Calculated properties

crystal, symmetry, method, remark, result
cubic CrCuTa2, "Fm-3m, #225", LDA, -, cell volume (16 atoms) 228.1 Å³
orthorhombic niobium, "Fddd, #70", GFN1-xTB (tight binding), doubtful: it relaxed to a cell whose proportions differ from the given one's by over 8%, unit cell volume (8 atoms) 157.4 Å³; volume per atom 19.68 Å³
MgGaAlTe4, I-4, r²SCAN+rVV10, -, volume of the unit cell (14 atoms) 445.1 Å³; volume per atom 31.79 Å³
monoclinic ClGaSe, "P21/m, #11", PET-OMat-S+D3(BJ) (machine-learned potential), -, cell volume (Z = 2) 155.8 Å³
monoclinic Ga3InN4, "Cm, #8", HSE06, -, unit-cell volume 197.4 Å³; number of formula units Z 2
Na3NbO4, Pmn21, r²SCAN, -, cell volume V (16 atoms) 250.9 Å³
MgZnO2, Pmc21, r²SCAN, -, unit cell volume 94.48 Å³; number of formula units Z 2
tetragonal S4Zr3, "I4/mmm, #139", r²SCAN+rVV10, -, volume of the conventional unit cell 270.8 Å³; number of atoms in the cell 14; volume per atom 19.34 Å³
rock salt manganese(II) oxide, "Fm-3m, #225", optB88-vdW, -, unit cell volume (8 atoms) 86.08 Å³; volume per atom 10.76 Å³
cubic RbClO4, F-43m, r²SCAN, -, cell volume V (24 atoms) 442.1 Å³
monoclinic Al2SbScTe6, "Pm, #6", r²SCAN+D3, -, volume of the unit cell (Z = 2) 642.6 Å³; volume per atom 32.13 Å³
Ti5Ga2C3, R-3m, r²SCAN, -, unit cell volume (hexagonal axes) 388.2 Å³; number of atoms in the cell 30
orthorhombic Ge2SiSn, "Pmm2, #25", r²SCAN, -, cell volume V 299.3 Å³; number of formula units Z 3
hexagonal yttrium antimonide, "P63/mmc, #194", r²SCAN+rVV10, -, unit cell volume 117.3 Å³; number of atoms in the cell 4
hexagonal B2Fe13Tm2Y, "P6/mmm, #191", PBE, -, unit cell volume 238.5 Å³; number of atoms in the cell 18
tetragonal EuH2Pd, "P4/mmm, #123", r²SCAN, -, cell volume 52.24 Å³; number of atoms in the cell 4; volume per atom 13.06 Å³
tetragonal As2CuY, "P4/nmm, #129", revTPSS, -, cell volume V 146.1 Å³; number of formula units Z 2
rhombohedral CrFe4O8, "R3m, #160", r²SCAN+U, -, "unit-cell volume (hexagonal axes, Z = 3) 427.0 Å³"
tetragonal lanthanum copper oxyselenide, "P4/nmm, #129", MACE-MPA-0 (machine-learned potential), -, volume of the unit cell 147.2 Å³; number of atoms in the cell 8
tetragonal titanium orthosilicate, "I41/a, #88", PET-OMat-S (machine-learned potential), -, unit cell volume 219.3 Å³; number of formula units Z 4
beta-bismuth monoiodide, -, r²SCAN+D3(BJ), -, conventional cell volume 654.2 Å³; number of formula units Z 8; volume per atom 40.89 Å³
orthorhombic Rh2Y2Zn, "Immm, #71", r²SCAN, -, unit cell volume (Z = 2) 197.9 Å³
orthorhombic BLiO4V, "Cmcm, #63", r²SCAN+U, -, volume of the unit cell 232.1 Å³; number of atoms in the cell 28; volume per atom 8.290 Å³
trigonal HfNZr, "P3m1, #156", r²SCAN, -, unit cell volume (3 atoms) 47.86 Å³; volume per atom 15.95 Å³
tetragonal AgMn3N, "P-4m2, #115", PBE, -, volume of the unit cell (Z = 1) 62.25 Å³
trigonal Ag2Mg6Pt, "P-3m1, #164", r²SCAN, -, unit cell volume 167.6 Å³; number of formula units Z 1
KLiMnO2, C2/m, r²SCAN, -, unit cell volume (Z = 4) 264.2 Å³; volume per atom 13.21 Å³
Zn3AsSb, Pm-3m, PBEsol, -, cell volume 109.0 Å³; number of atoms in the cell 5; volume per atom 21.81 Å³
SrCaNCl, R3m, PET-OMAD-S (machine-learned potential), -, "cell volume (hexagonal axes, 12 atoms) 243.8 Å³"
orthorhombic In2PtSr, "Cmcm, #63", MACE-MPA-0 (machine-learned potential), -, unit-cell volume 401.6 Å³; number of formula units Z 4
tetragonal Al3NiTi2, "P4/mmm, #123", r²SCAN, -, cell volume V 87.48 Å³; number of formula units Z 1
hexagonal AlCaGe, "P-6m2, #187", r²SCAN, -, unit-cell volume (Z = 1) 68.46 Å³; volume per atom 22.82 Å³